Compound & Space group & Case & Functional & Result \\
\hline
KTe3O6F & R-3 & (01-12) face, terminated by Te over O & r2SCAN meta-GGA & surface energy 0.41 J/m2 \\
La-Ni-Cu-Ga compound LaNiCuGa & R3m & - & r2SCAN meta-GGA & electrons per atom (filled shells, La 5d) 2.2; band centre from the Fermi level (filled shells, La 5d) -2.27 eV; electrons per atom (filled shells, La 4f) 0.2; band centre from the Fermi level (filled shells, La 4f) -1.79 eV; electrons per atom (filled shells, Ni 3d) 8.9; band centre from the Fermi level (filled shells, Ni 3d) -1.84 eV \\
plutonium silicide Pu2Si3 & Cmcm & - & r2SCAN meta-GGA & net moment 0.00 μB/atom \\
Dy2CuB8O16 & P2_1/c & neutral vacant Cu site, Cu-rich & r2SCAN meta-GGA & unrelaxed formation energy 4.86 eV; change of net moment without 4f moments 1 μB \\